{"formula": "CsVCl6", "sg": "F-43m", "xc": "r²SCAN", "magnetic moment per formula unit [μB]": 0.00}